When Ir3Sc4Sn in P4/mmm, tetragonal is calculated with a learned potential, on a structure that the potential relaxed and DFT didn't, the volume by a learned potential, on a structure that it relaxed and DFT didn't is 17.65 Å³ per atom, the formation energy by a learned potential, on a structure that it relaxed and DFT didn't is -0.901 eV per atom and the energy above rivals by a learned potential, on a structure that it relaxed and DFT didn't is 99 meV per atom. We ran a learned potential, on a structure that the potential relaxed and DFT didn't on LaBi8Fe7B16O48 in P-1 and found that its volume by a learned potential, on a structure that it relaxed and DFT didn't is 10.94 Å³ per atom, its formation energy by a learned potential, on a structure that it relaxed and DFT didn't is -2.163 eV per atom and its energy above rivals by a learned potential, on a structure that it relaxed and DFT didn't is 39 meV per atom.